Calculated properties

Task: estimate the r2SCAN+SOC result for HfPtGe [Pnma, orthorhombic] (remark: The undoped crystal's own electrons and holes change the coefficient by 10 μV/K or more up to 10²⁰ per cm³ at 300 K, up to 10²¹ at 600 K and up to 10²¹ at 900 K, and the second set's often at heavier doping and lower temperature too. Those values, of which some even have their sign reversed, hang on the overlap, and on giving electrons and holes the same relaxation time. HSE06 gives these bands no gap).
Answer: Seebeck coefficient at zero doping and T = 300 K -18 μV K⁻¹, Seebeck coefficient at zero doping and T = 600 K -18 μV K⁻¹ and Seebeck coefficient at zero doping and T = 900 K -23 μV K⁻¹